1. TiW2O7 [Pnna, No. 52]: r²SCAN+U+rVV10 cell volume per atom 11.2 A^3/atom
2. CaPdAgZn [R3m]: r²SCAN cell volume per atom 20.7 A^3/atom
3. CaMn3Sn4O12 [Im-3]: r²SCAN+U cell volume per atom 11.9 A^3/atom
4. Ca3HfTiO7 [I4mm]: GGA-PBEsol cell volume per atom 12.9 A^3/atom